Calculated properties

| Compound | Symmetry | Functional | Result |
|---|---|---|---|
| AcGaGe | Imma | r2SCAN | conventional cell volume 309.5 Å³; number of formula units Z 4 |
| ScHfCu2Ge2 | P3m1 | r2SCAN | unit-cell volume 96.30 Å³; number of atoms in the cell 6 |